DFT results

rock-salt americium mononitride was studied in DFT-r2SCAN, where its magnetisation equals 2.23 T and its spin polarisation at Fermi level equals 100 %.